DFT results

compound, symmetry, functional, remark, result
L21 CrCo2Si, -, DFT (PBEsol), -, unit cell volume (16 atoms) 173.7 Å³
Ta2CrCo3, R-3m, SevenNet-0 (machine-learned potential), -, "unit cell volume (hexagonal axes, 18 atoms) 232.8 Å³; volume per atom 12.93 Å³"
La2Mn4RhB4, Fmmm, DFT (r2SCAN), -, unit cell volume 593.1 Å³; number of formula units Z 4; volume per atom 13.48 Å³
Cr3S4, I41/amd, r2SCAN+U, -, unit cell volume 504.6 Å³; number of formula units Z 4
WCr4, I4/m, MACE-MPA-0 (machine-learned potential), -, unit cell volume 128.2 Å³; number of atoms in the cell 10
Al2SiTe, I-42d, DFT (r2SCAN), -, unit cell volume (Z = 4) 422.9 Å³
SnS2O6, Pa-3, DFT (LDA), -, unit cell volume 480.3 Å³; number of atoms in the cell 36
IrNi, Pm-3m, HSE12, "doubtful: a missing or small moment may come from starting with too little spin, or none", unit cell volume 24.12 Å³; number of formula units Z 1
B2 NiAl, -, DFT (PBEsol), -, unit cell volume (Z = 1) 23.47 Å³
CuInTeS, Cc, hybrid DFT (HSE06), -, unit cell volume (Z = 4) 411.0 Å³
Cr4Cd2CAs, P-3m1, DFT (r2SCAN), not the ground state; doubtful, unit cell volume (8 atoms) 107.8 Å³
Fe, P6/mmm, MACE-MPA-0 (machine-learned potential), -, unit cell volume 35.26 Å³; number of atoms in the cell 3
RbKBi2F8, C2/m, DFT (PBEsol), doubtful: two programs disagree under PBEsol, unit cell volume (24 atoms) 422.8 Å³
TmSb, Pm-3m, r2SCAN+rVV10, -, unit cell volume (Z = 1) 51.72 Å³
GaBAs2, R3m, DFT (PBEsol), -, unit cell volume (hexagonal axes) 215.1 Å³; number of formula units Z 3; volume per atom 17.93 Å³
Hf6HgBiPb, P-6, DFT (r2SCAN), -, unit cell volume (Z = 1) 202.7 Å³
NaAg2AcCl6, R3, r2SCAN+rVV10, -, unit cell volume (hexagonal axes) 798.3 Å³; number of atoms in the cell 30
CaMgGe2Si2, R3m, PET-MAD-S 1.6 (machine-learned potential), -, unit cell volume (hexagonal axes) 382.6 Å³; number of formula units Z 3; volume per atom 21.26 Å³
Fr4Na3AgS4, C2/m, DFT (PBEsol), -, unit cell volume (Z = 2) 831.5 Å³
SrPdF6, R-3m, SevenNet-l3i5 (machine-learned potential), -, unit cell volume (hexagonal axes) 332.7 Å³; number of atoms in the cell 24; volume per atom 13.86 Å³
NiGe3S4, Pmmm, DFT (PBEsol), -, unit cell volume (Z = 1) 134.9 Å³
Mg6In2Sn, P42/mnm, DFT (r2SCAN), -, unit cell volume (Z = 2) 410.6 Å³; volume per atom 22.81 Å³
PbSi5N8, Pm, DFT (PBEsol), -, unit cell volume (Z = 1) 159.5 Å³
SrCaMgH6, P3m1, HSEsol, -, unit cell volume (9 atoms) 98.44 Å³; volume per atom 10.94 Å³
CsVMoF6, Imma, r2SCAN+U, -, unit cell volume (36 atoms) 623.5 Å³
SrSi6N8, Imm2, DFT (r2SCAN), -, unit cell volume 352.2 Å³; number of formula units Z 2
Ca2InCl5, P21/c, r2SCAN+rVV10, -, unit cell volume 787.2 Å³; number of formula units Z 4
Rb2MoCl4Br2, I4/mmm, PET-OMat-S (machine-learned potential), -, unit cell volume (18 atoms) 574.8 Å³
ordered Sn0.75Ge0.25O2, I-42m, rigid-ion Morse (force field), -, unit cell volume 269.6 Å³; number of atoms in the cell 24
α-MgH2, -, DFT (PBE), -, unit cell volume (Z = 2) 61.50 Å³
MgC2, C2/m, DFT (LDA), -, unit cell volume (Z = 4) 137.4 Å³; volume per atom 11.45 Å³
Ni6In2BiSb, Pmm2, PET-OMat-S (machine-learned potential), -, unit cell volume 162.6 Å³; number of atoms in the cell 10